DFT results

Task: estimate the HSE06 + SOC result for In0.125Al0.25Ga0.625Sb/In0.4375Al0.4375Ga0.125As0.375Sb0.625 on InAs(110).
Answer: valence band discontinuity ΔEv (positive if higher in In0.125Al0.25Ga0.625Sb) 0.309 eV and calculated energy gap of In0.125Al0.25Ga0.625Sb 0.804 eV

Task: estimate the DFT (PBEsol) result for the neutral Cr vacancy in tetragonal CrMo2TaN2 (P4mm) (24-atom supercell).
Answer: near-Fermi-level density of states (DOS, window half-width ≈ 0.4 eV) 0.575 states/eV per atom, spin polarization near the Fermi level 8.76 %, total spin moment per cell 4.278 Bohr magnetons and largest atomic spin magnetic moment 1.718 Bohr magnetons

Q: What does DFT (r2SCAN) give for A15 Nb3Si?
A: The D(EF) is 1.30 per eV per atom.

Task: estimate the hybrid DFT (HSE06) result for KAuUSe3 (Cmcm).
Answer: calculated Eg (direct) 1.94 eV